DFT results

* La2MgTiO6 [P21/c], holes: r2SCAN+SOC Seebeck coefficient (1e+18 cm⁻³ doping, 600 K) 782 μV/K, Seebeck coefficient (1e+19 cm⁻³ doping, 600 K) 584 μV/K, Seebeck coefficient (1e+20 cm⁻³ doping, 600 K) 388 μV/K, Seebeck coefficient (1e+21 cm⁻³ doping, 600 K) 207 μV/K